Calculations on CsCeCuS$_{3}$ (space group Cmcm) with r2SCAN+rVV10 yield a dE_g/dP of 29.2 meV/GPa, a calculated change in band gap per unit volumetric strain of -1.01 eV, a calculated logarithmic volume derivative of the minimum direct bandgap of -1.01 eV and a modulus of hydrostatic compression of 34.6 GPa.
Calculations on GaPSe$_{4}$ (space group C2/c) with r2SCAN+rVV10 yield a dE_g/dP of -211 meV/GPa, a calculated change in band gap per unit volumetric strain of 2.61 eV, a calculated logarithmic volume derivative of the minimum direct bandgap of 1.31 eV and a modulus of hydrostatic compression of 12.3 GPa.
With r2SCAN+rVV10, we obtain for lithium formate monohydrate (CH$_{3}$LiO$_{3}$) a dE_g/dP of -45.5 meV/GPa, a calculated change in band gap per unit volumetric strain of 0.98 eV, a calculated logarithmic volume derivative of the minimum direct bandgap of 0.74 eV and a modulus of hydrostatic compression of 21.6 GPa.
Calculations on Ba$_{2}$BiFeSe$_{5}$ (space group Pnma) with r2SCAN+rVV10 yield a dE_g/dP of -62.3 meV/GPa, a calculated change in band gap per unit volumetric strain of 1.99 eV, a calculated logarithmic volume derivative of the minimum direct bandgap of 1.79 eV, a fractional change in magnetic moment per fractional change in volume of 0.15 and a modulus of hydrostatic compression of 32.0 GPa.